Computed values

Ag2MnCl4 (space group I-42m) by r²SCAN+U+rVV10 => computed least direct gap 2.61 eV
ZrO2 (space group P42/nmc), interstitial Ru by DD-RSH-CAM (remark: further charges may be stable) => zero phonon line (electron capture at charge +3) 3.96 eV, relaxation energy (electron capture at charge +3) 0.97 eV, mean phonon energy (electron capture at charge +3) 70 meV, lower bound on the Huang Rhys factor (electron capture at charge +3) 13.9, classical barrier to nonradiative capture (electron capture at charge +3) 2.29 eV, emission peak if radiative (electron capture at charge +3) 2.99 eV
C7H3ClN2O2 (space group P-1, No. 2), +2.25% (001) biaxial strain, out-of-plane dimension fixed by HSE06+D3 => computed band gap 3.9 eV
Y2NiGa7 (space group P4mm, No. 99) by r2SCAN meta-GGA => mean Bader basin volume (Y) 16.7 Å³, mean Bader basin volume (Ni) 16.4 Å³, mean Bader basin volume (Ga) 18.8 Å³
Li6ZnO4 (space group P4_2/nmc, No. 137), temperature: 300 K by r2SCAN meta-GGA => frequency below which heat is carried (50%) 84 cm-1, frequency below which heat is carried (90%) 307 cm-1
Mg2Cd3Se3Te2 (space group R3m, No. 160) by DFT-LDA (remark: doubtful: the gap is so narrow that the bands may be inverted) => electron effective mass 0.07 m_e
D019 Mn3Ge by r2SCAN meta-GGA => shear modulus 61 GPa
Co2IrAl4 (space group P4/mmm, No. 123) by r2SCAN meta-GGA => spin polarisation of a current along its best direction 5 %, largest altermagnetic splitting 0.47 eV, mean altermagnetic splitting 0.075 eV, lead of the best altermagnetic order over the best other 0.0 meV per magnetic atom
Co6Ge2P (space group P-62m, No. 189) by r2SCAN meta-GGA => absorption of a small sphere in water (400 to 700 nm) 14 μm²/μm³, absorption of a small sphere in water (700 to 1350 nm) 3.5 μm²/μm³
Y2MgZn4 (space group C2/m) by r2SCAN meta-GGA => elastic constant (C11) 112 GPa, elastic constant (C12) 44.3 GPa, elastic constant (C13) 42.9 GPa, elastic constant (C22) 136 GPa, elastic constant (C23) 40.0 GPa, elastic constant (C33) 117 GPa
B1 MgO, pair made of titanium substituting for magnesium and an oxygen vacancy by HSE06 hybrid DFT => transition level above valence band (0/-1) 6.28 eV, transition level below conduction band (0/-1) 0.26 eV
TaNbVO6 (space group Cm), spins up-up-down by r2SCAN meta-GGA => largest spin moment on one atom 2.079 μB, energy relative to the parallel start 4.913 meV per V atom